DFT results

* Ir2MoV (P4/mmm): DFT (r2SCAN) bare intraband plasma frequency ħω_p 7.26 eV, lowest principal unscreened plasma frequency 7.06 eV, lowest plasmon energy 12.98 eV, absorptance averaged over the solar spectrum in the opaque limit 34 %, luminous transmittance T_lum for a 10 nm thin film 11 %, width of the hyperbolic frequency range 0.00 eV
* Pt5La7 (C2/m): DFT (r2SCAN) bare intraband plasma frequency ħω_p 2.44 eV, lowest principal unscreened plasma frequency 2.27 eV, lowest plasmon energy 11.39 eV, plasmonic quality factor −ε_1/ε_2 at 633 nm 0.52, absorptance averaged over the solar spectrum in the opaque limit 42 %, luminous transmittance T_lum for a 10 nm thin film 41 %
* AuPd2Zr (I4/mmm): DFT (r2SCAN) bare intraband plasma frequency ħω_p 4.55 eV, lowest principal unscreened plasma frequency 4.32 eV, lowest plasmon energy 11.87 eV, absorptance averaged over the solar spectrum in the opaque limit 49 %, luminous transmittance T_lum for a 10 nm thin film 17 %, width of the hyperbolic frequency range 0.00 eV
* RuLa4Cl5 (C2/m): r²SCAN+rVV10 bare intraband plasma frequency ħω_p 1.11 eV, lowest principal unscreened plasma frequency 0.26 eV, lowest plasmon energy 10.97 eV, absorptance averaged over the solar spectrum in the opaque limit 75 %, luminous transmittance T_lum for a 10 nm thin film 66 %, width of the hyperbolic frequency range 0.10 eV
* La2Pd5Zn2 (P4/mmm): DFT (r2SCAN) bare intraband plasma frequency ħω_p 4.34 eV, lowest plasmon energy 10.80 eV, plasmonic quality factor −ε_1/ε_2 at 633 nm 0.06, absorptance averaged over the solar spectrum in the opaque limit 44 %, luminous transmittance T_lum for a 10 nm thin film 32 %, width of the hyperbolic frequency range 0.00 eV
* FeMnZr2 (P4/mmm): DFT (r2SCAN) bare intraband plasma frequency ħω_p 5.35 eV, lowest principal unscreened plasma frequency 5.11 eV, lowest plasmon energy 16.72 eV, absorptance averaged over the solar spectrum in the opaque limit 43 %, luminous transmittance T_lum for a 10 nm thin film 30 %, width of the hyperbolic frequency range 0.00 eV
* Ga4Pt4La3 (Immm): DFT (r2SCAN) bare intraband plasma frequency ħω_p 3.65 eV, lowest principal unscreened plasma frequency 3.18 eV, lowest plasmon energy 13.45 eV, plasmonic quality factor −ε_1/ε_2 at 633 nm 0.14, absorptance averaged over the solar spectrum in the opaque limit 43 %, luminous transmittance T_lum for a 10 nm thin film 29 %
* GaPt3La2 (Fmmm): DFT (r2SCAN) bare intraband plasma frequency ħω_p 2.95 eV, lowest principal unscreened plasma frequency 2.50 eV, lowest plasmon energy 12.18 eV, plasmonic quality factor −ε_1/ε_2 at 633 nm 0.04, absorptance averaged over the solar spectrum in the opaque limit 44 %, luminous transmittance T_lum for a 10 nm thin film 34 %